r²SCAN predicts that monoclinic Hf₄Nb₂BeP in C2 has a unit cell volume (32 atoms) of 576.0 Å³ and a volume per atom of 18.00 Å³. GGA-PBEsol gives monoclinic Ag₂Au₂Al in C2/m a unit cell volume of 163.8 Å³ and a number of atoms in the cell of 10. r2SCAN+U gives rhombohedral Y₂Cr₃O₁₂ in R3 a unit cell volume (hexagonal axes, Z = 3) of 829.8 Å³ and a volume per atom of 16.27 Å³. r2SCANh gives tetragonal Zn₈Ga₁₆Ge₇N₃₂Po in I4̄2m a unit cell volume of 1473 Å³, a number of atoms in the cell of 128 and a volume per atom of 11.51 Å³. PET-OMat-S (machine-learned potential) predicts that orthorhombic MnFeAu₂ in Pmmm (remark: doubtful: it relaxed to a cell whose proportions differ from the given one's by over 8%) has a unit cell volume of 63.06 Å³, a number of formula units Z of 1 and a volume per atom of 15.77 Å³. revPBE+D3 predicts that monoclinic Ca₄PrO(BO₃)₃ in Cm has a unit cell volume of 464.0 Å³ and a number of formula units Z of 2. r²SCAN predicts that ZrAlSb2 in Amm2 has a unit cell volume (Z = 2) of 184.0 Å³. GGA-PBE predicts that rhombohedral PtAuIn₄ in R3̄m has a unit cell volume (hexagonal axes, Z = 3) of 425.6 Å³. r2SCAN+rVV10 predicts that tetragonal RbKAu₄As₂ in I4̄ has a unit cell volume of 506.9 Å³ and a number of formula units Z of 2. r²SCAN predicts that wurtzite GaAs in P63mc has a unit cell volume (4 atoms) of 90.99 Å³. MACE-MPA-0 (machine-learned potential) predicts that tetragonal TaTiRu₂ in P4/mmm has a unit cell volume of 60.61 Å³, a number of atoms in the cell of 4 and a volume per atom of 15.15 Å³. r²SCAN predicts that tetragonal CrRh₅Zn₂ in I4/mmm has a unit cell volume of 215.5 Å³ and a number of formula units Z of 2. GGA-PBEsol gives Ti2Cr2C3 in R-3m a unit cell volume (hexagonal axes, 21 atoms) of 209.9 Å³. GGA-PBE predicts that TaNb3As2N2 in Cm has a unit cell volume (16 atoms) of 230.6 Å³. BLYP predicts that 1:2 ordered perovskite Ba₃MgTa₂O₉ has a unit cell volume of 217.1 Å³, a number of formula units Z of 1 and a volume per atom of 14.47 Å³. r²SCAN predicts that cubic Ti₁₆Fe₁₅Ge in Fm3̄m has a unit cell volume of 1745 Å³, a number of atoms in the cell of 128 and a volume per atom of 13.63 Å³.